r²SCAN run on CrSi2 (chromium disilicide) in Fddd, T = 600 K finished: cubic anharmonicity of the forces at classical thermal amplitudes as a percentage of the harmonic term = 16, percent 4-phonon contribution to τ⁻¹ of heat-carrying phonons = 11, coherences' conductivity κC as a percentage of total lattice thermal conductivity = 4
r²SCAN run on AuBe5-type ZrNi5 in F-43m (remark: doubtful: the cells may be in different spin or electronic states, so their differences needn't come from the stated change) finished: density of electronic states g(E) within roughly 0.2 eV on either side of the Fermi level = 0.755 states/eV per atom
r²SCAN run on Bi1 In6 Zn1 in C2/m finished: EFG Vzz (Zn) = -1.30 ×10²¹ V/m², asymmetry parameter η of the Zn EFG tensor = 0.37, absolute value of the nuclear quadrupole coupling constant of zinc = 3.82 MHz, position of the highest-frequency peak in the zinc NQR spectrum = 1.12 MHz, EFG Vzz (Bi) = -14.7 ×10²¹ V/m², asymmetry parameter η of the Bi EFG tensor = 0.53
r²SCAN run on Al1 S7 Ti1 Y3 in P63 finished: energy separation to the next valence band of the same spin = 0.00 eV
EAM (force field) run on Ta1 Ti1 W2 in Pmma, 2/2 SL finished: V/N = 17 Å³ per atom
r2SCAN+rVV10 with HSE06 band edges run on P6222 NbSi2(0001) on I4mm BaSrTi2O6(110) [perovskite (100)] (remark: this method failed a lab check: a barrier's change between two metals on one substrate) finished: electron Schottky barrier = 0.47 eV, hole Schottky barrier = 2.84 eV
r²SCAN run on Cd2 F9 K3 Li1 in P-3m1 finished: net spin moment = 0.1 Bohr magnetons per atom
r²SCAN run on As4 O1 S1 Sn6 in Cm, (131) face finished: γ_surf = 0.3 J/m²